{"compound": "Li5NbO5", "space_group": "#12", "method": "r2SCANh", "total spin moment [μB per formula unit]": 0.00}
{"compound": "Ga2GeSe", "space_group": "#122", "method": "r2SCAN+rVV10", "total spin moment per formula unit [μB]": 0.00}
{"compound": "CoCuAl", "space_group": "#156", "method": "PBE", "remark": "another spin order may be lower", "total spin moment per formula unit [μB]": 1.16}
{"compound": "epsilon-Fe3Ge", "method": "MS2", "magnetic moment [μB/formula unit]": 6.55}
{"compound": "TlInS2", "space_group": "#166", "method": "PBE", "net magnetic moment [μB per formula unit]": 0.00}
{"compound": "MnIr4Al3", "space_group": "I4/mmm", "method": "r²SCAN", "total magnetic moment per formula unit [μB]": 0.00}
{"compound": "Ga3O2N", "space_group": "Pnma", "method": "r²SCAN", "magnetic moment [μB per formula unit]": 0.00}
{"compound": "CaMo2O4", "space_group": "#141", "method": "r2SCAN0", "magnetic moment per formula unit [μB]": 0.00}
{"compound": "Sr3CuO5", "space_group": "#10", "method": "r2SCAN+U", "net magnetic moment [μB/formula unit]": 0.00}
{"compound": "TaCo3", "space_group": "#194", "method": "r²SCAN", "total magnetic moment [μB per formula unit]": 0.00}
{"compound": "PtTeSe", "space_group": "#156", "method": "optB86b-vdW", "total magnetic moment [μB per formula unit]": 0.00}
{"compound": "DyFe6Ge6", "space_group": "#63", "method": "r²SCAN", "remark": "4f moments left out", "magnetic moment [μB/formula unit]": 0.00}
{"compound": "Heusler Ni2MnSn", "method": "PBE+D3", "total magnetic moment [μB/formula unit]": 4.03}
{"compound": "FeCo2Al2", "space_group": "I4/mmm", "method": "r²SCAN", "total magnetic moment per formula unit [μB]": 6.0}
{"compound": "NiFe2ZnN", "space_group": "P4/mmm", "method": "PBEsol", "remark": "another spin order may be lower", "net moment per formula unit [μB]": 3.67}
{"compound": "LuCo3Ag2", "space_group": "#191", "method": "PBE", "remark": "another spin order may be lower", "net magnetic moment [μB per formula unit]": 4.10}